Compound  Symmetry  Method  Remark  Result
Dy₂O₃  Ia3̄  r2SCAN+D3  -  volume of the unit cell (80 atoms) 1181 Å³
Fe₆Co  I4/mmm  r²SCAN  -  unit cell volume 162.4 Å³; number of atoms in the cell 14
Ca₃BiAs  Pmmn  r2SCAN+rVV10  -  cell volume V 302.4 Å³; number of atoms in the cell 10
Cs₆OBrCl₃  R3̄c  r²SCAN  -  cell volume V (hexagonal axes) 2641 Å³; number of atoms in the cell 66
Cs₂Rh₃Se₄  Fmmm  r²SCAN  -  cell volume (36 atoms) 1029 Å³
TaVO₅  Pmc2₁  PET-MAD-S 1.6 (machine-learned potential)  doubtful: it relaxed to a cell whose proportions differ from the given one's by over 8%  unit-cell volume 218.4 Å³; number of atoms in the cell 14
NiB  P6₃/mmc  HISS  -  volume of the conventional unit cell 32.95 Å³; number of formula units Z 2
Ca₂AgN  Cmcm  r²SCAN  -  volume of the unit cell 324.4 Å³; number of formula units Z 4
TiTe₇S₁₆  R3̄m  HSE06+D3  -  unit-cell volume (hexagonal axes, Z = 3) 1644 Å³
ScInN2  Pmm2  PET-MAD-S 1.6 (machine-learned potential)  -  conventional cell volume 143.3 Å³; number of formula units Z 3; volume per atom 11.94 Å³
LiCaH₃  R3̄c  r²SCAN  -  volume of the unit cell (hexagonal axes) 291.6 Å³; number of atoms in the cell 30
ScTaO₄  I4₁md  MACE-MPA-0 (machine-learned potential)  -  unit cell volume 293.1 Å³; number of atoms in the cell 24
Pt₃S₂Se₄  Cm  LDA  -  volume of the unit cell (Z = 2) 329.0 Å³
Eu2HF3  Pn-3m  r²SCAN  -  volume of the unit cell (12 atoms) 192.8 Å³; volume per atom 16.07 Å³
SiGe₇  R3  PET-OMAD-S (machine-learned potential)  -  unit-cell volume (hexagonal axes) 490.2 Å³; number of formula units Z 3
InAl₂BN₄  P2/m  HSE06  -  unit cell volume 73.08 Å³; number of formula units Z 1